We ran LDA on ordered BeS0.5Se0.5 (I-42d) (under 5 GPa pressure) and found that its V/N is 14.3 Å³ per atom. We ran r2SCAN on Y3Pd4Ga2 (C2/m) and found that its avg. Bader charge (Y) is 1.73 e, its avg. Bader charge (Pd) is -1.24 e and its avg. Bader charge (Ga) is -0.12 e. When HfRhSi2 (Cmcm) is calculated with r2SCAN, the ε2 at 3 eV excluding the intraband (Drude) term is 13 and the ε2 at 5 eV excluding the intraband (Drude) term is 10. We ran r2SCAN on NbZn3Ga3 (R-3m) and found that its density of states at the Fermi level is 0.20 per eV per atom. When monoclinic TaSb2(001)/hexagonal AlN(10-10), fit 2 is calculated with r²SCAN+rVV10 (remark: this method failed a lab check: work of separation), the ideal work of separation is 2.78 J/m². We ran r²SCAN+rVV10 on NaIBr (C2/m) and found that its b-axis hole mass mh,b is 0.44 m0 and its hole mass 30° off the c-axis is 41 m0. We ran HSE06 + spin-orbit coupling on hole transport in ZrRu3C (Pm-3m) and found that its Seebeck coefficient S at T = 300 K and doping concentration 1e+18 cm⁻³ is 0 μV/K, its Seebeck coefficient S at T = 300 K and doping concentration 1e+19 cm⁻³ is 0 μV/K, its Seebeck coefficient S at T = 300 K and doping concentration 1e+20 cm⁻³ is 0 μV/K and its Seebeck coefficient S at T = 300 K and doping concentration 1e+21 cm⁻³ is 1 μV/K. We ran r²SCAN+rVV10 on RbBaPS4 (Pnma) and found that its energy above the convex hull is 0.0 meV atom⁻¹, its energy of cohesion is 4.13 eV atom⁻¹ and its density is 3.29 g/cc. We ran r²SCAN+rVV10 with HSE06 band edges on a sulfur-on-fluorine antisite in AsSF (P2_1/m) and found that its acceptor ionization energy (0/1-) is 1.37 eV and its E_CBM - E(0/1-) is 2.07 eV. When hole transport in C8H6CdCl2N4 (Cmcm) is calculated with r²SCAN + spin-orbit coupling, the Seebeck coefficient S at T = 600 K and doping concentration 1e+18 cm⁻³ is 744 μV/K, the Seebeck coefficient S at T = 600 K and doping concentration 1e+19 cm⁻³ is 546 μV/K, the Seebeck coefficient S at T = 600 K and doping concentration 1e+20 cm⁻³ is 348 μV/K and the Seebeck coefficient S at T = 600 K and doping concentration 1e+21 cm⁻³ is 150 μV/K. When SrPbSO6 (P312) (lattice parameters set to SrGeSO6 values) is calculated with PBEsol, the softest optical mode frequency at q = 0 (negative if unstable) is -101.4 cm⁻¹, the mean electronic dielectric constant ε∞ is 3.857, the zero-frequency electronic refractive index (directional average) is 1.964 and the birefringence Δn (ne − no) is -0.202. We ran r2SCAN on Ca3Ni6P5 (Pmmn) and found that its V/N is 14.6 Å³ per atom. We ran MS1 on InBNP (P3m1) and found that its V/N is 13.9 Å³ per atom. When Ag3RuO4 (P-1) is calculated with r2SCAN, the energy above the convex hull is 23 meV atom⁻¹, the energy of cohesion is 3.82 eV atom⁻¹ and the density is 7.66 g/cc. When LaRhAu2 (C2/c) is calculated with r2SCAN, the La-5d N(EF) per eV per La atom is 0.41, the La-4f N(EF) per eV per La atom is 0.043, the Rh-4d N(EF) per eV per Rh atom is 0.41 and the Au-5d N(EF) per eV per Au atom is 0.070. When MnRhP (Pnma) is calculated with r2SCAN, the μ_Mn is 3.56 Bohr magnetons, the μ_Rh is -0.11 Bohr magnetons and the μ_P is -0.12 Bohr magnetons. We ran r²SCAN+rVV10 on Y2InS (R-3m) and found that its resistivity–mean free path product along the worst axis is 24.2 ×10⁻¹⁶ Ω m². When CsNaTe (P4/nmm) is calculated with HSE06+D3, the ΔEf is -1.21 eV atom⁻¹. When thortveitite-type scandium pyrogermanate (under biaxial strain of +1.5% in the (100) plane) is calculated with PBEsol, the theoretical minimum direct band gap is 4.301 eV. When Rh2In3 (P-3m1) is calculated with r2SCAN, the Rh 4d orbital occupancy per atom is 8.5, the rhodium 4d band centre (filled states only, Fermi level at zero) is -2.20 eV, the In 5s orbital occupancy per atom is 1.0, the indium 5s band centre (filled states only, Fermi level at zero) is -6.16 eV, the In 5p orbital occupancy per atom is 1.9 and the indium 5p band centre (filled states only, Fermi level at zero) is -3.43 eV. When VRh3In2 (P4/mmm) is calculated with r²SCAN + spin-orbit coupling, the anisotropy constant K is 0.088 MJ/m³ and the magnetocrystalline energy is 0.051 meV per magnetic atom. We ran r2SCAN on Ti3Cr3GaGe2 (P-62m) and found that its ΔEf is -0.37 eV atom⁻¹. We ran r2SCAN on Hf2V3Ni (R-3m) and found that its ħω_p is 3.3 eV, its root-mean-square Fermi velocity is 0.26 ×10⁶ m/s, its density of states at the Fermi level for both spins is 0.97 per eV per atom, its electron-phonon interaction constant λel-ph is 0.68, its electron–phonon transport coupling constant λtr is 0.68 and its phonon energy at which the cumulative transport electron-phonon coupling reaches half its total is 19 meV. When LaAuBi2 (P4/nmm) is calculated with r²SCAN+rVV10, the average Bader volume per La atom is 22.8 Å³, the average Bader volume per Au atom is 23.8 Å³ and the average Bader volume per Bi atom is 32.0 Å³.